## antifluorite Li2Te, uniaxially strained by -1.2% along [111]
GLLB-SC results
hole mass (harmonic mean over directions): 0.522 m_e

## ordered CuI0.75Cl0.25 in P-43m, cubic
DFT-PBEsol results
hole mass (harmonic mean over directions): 0.428 m_e
shear modulus (Hill average): 15.47 GPa
Young's modulus (Hill average): 42.12 GPa
highest zone-centre vibration of the computed cell: 194.7 cm⁻¹
energy of mixing from CuI and CuCl in the F-43m structure: 21.50 meV/atom
Poisson's ratio (Hill average): 0.361

## InRbSe2 in R-3m, rhombohedral
DFT-PBEsol results
hole mass (harmonic mean over directions): 0.527 m_e
shear modulus (Hill average): 19.19 GPa
Young's modulus (Hill average): 49.47 GPa
elastic constant C11: 64.97 GPa
elastic constant C12: 29.90 GPa

## In2Ga3AlN6 in Cm
DFT-PBE results
hole mass (harmonic mean over directions): 0.353 m_e